We ran r²SCAN on ordered Rb$_{0.5}$Na$_{0.5}$OsO$_{4}$ (space group #12) and found that its minimum osmium–oxygen bond distance d$_{min}$ is 1.74 Å, its minimum sodium–oxygen bond distance d$_{min}$ is 2.34 Å and its minimum rubidium–oxygen bond distance d$_{min}$ is 2.94 Å.
We ran HSE06 + spin-orbit coupling on conduction electrons in BaV$_{2}$O$_{6}$ (space group #21) and found that its thermopower at 600 K for a doping level of 1e+18 cm⁻³ is -755 μV K⁻¹, its thermopower at 600 K for a doping level of 1e+19 cm⁻³ is -557 μV K⁻¹, its thermopower at 600 K for a doping level of 1e+20 cm⁻³ is -359 μV K⁻¹ and its thermopower at 600 K for a doping level of 1e+21 cm⁻³ is -166 μV K⁻¹.
We ran HSE on the (010) surface of FeBi2F8 (space group C2/m) (11.0 Å film) and found that its largest atomic spin magnetic moment is 3.588 Bohr magnetons.
We ran r2SCAN+rVV10 on C$_{6}$H$_{6}$CdN$_{8}$O$_{4}$ (space group #15) and found that its average Bader charge of Cd is 1.41 e, its average Bader charge of C is 1.06 e, its average Bader charge of O is -1.27 e, its average Bader charge of N is -0.46 e and its average Bader charge of H is 0.16 e.
We ran HSE on SrSi(PO$_{4}$)$_{2}$ (space group #12) and found that its electronic dielectric constant is 2.65, its index of refraction (n) is 1.63, its linear birefringence is 0.017, its electronic zero-frequency reflectivity R(0) is 0.057 and its electronic polarizability is 11.9 Å³ per formula unit.
When electrons in SrBr2 (space group Pnma) is calculated with HSE06 + spin-orbit coupling, the thermopower at room temperature for a doping level of 1e+18 cm⁻³ is -346 μV K⁻¹, the thermopower at room temperature for a doping level of 1e+19 cm⁻³ is -164 μV K⁻¹ and the thermopower at room temperature for a doping level of 1e+20 cm⁻³ is -48 μV K⁻¹.
When TlFeF$_{4}$ (space group #15) is calculated with r2SCAN+U, the enthalpy of formation is -2.45 eV atom⁻¹.
When BaCa$_{2}$LaCu (space group #123) is calculated with r²SCAN, the bare Drude plasma energy is 2.41 eV, the minimum unscreened plasma energy over polarizations is 2.20 eV, the lowest bulk plasmon energy is 8.99 eV, the −ε′/ε″ (633 nm) is 0.66, the total solar absorptance of an opaque surface is 40 % and the luminous transmittance of a 10 nm thick film is 42 %.
We ran HSE on SnSi$_{3}$CGe$_{3}$ (space group #156) and found that its enthalpy of formation is 0.24 eV atom⁻¹.
When Pnma Sb2S3(101) on R-3m Sr2NI(10-11) is calculated with r2SCAN+rVV10 with HSE06 band edges, the valence band offset ΔE$_{v}$ (positive if lower in Sr$_{2}$NI) is -0.43 eV and the conduction band offset ΔE$_{c}$ (positive if lower in Sr$_{2}$NI) is -1.45 eV.
When conduction electrons in wurtzite ZnSe is calculated with r2SCAN + spin-orbit coupling, the thermopower at room temperature for a doping level of 1e+18 cm⁻³ is -236 μV K⁻¹, the thermopower at room temperature for a doping level of 1e+19 cm⁻³ is -83 μV K⁻¹ and the thermopower at room temperature for a doping level of 1e+20 cm⁻³ is -22 μV K⁻¹.
When Nb3TiC2Ge2 (space group P3m1) is calculated with PET-MAD-S 1.6 (machine-learned potential), the min. optical phonon freq. at Γ (imag. as negative) is 100.4 cm⁻¹.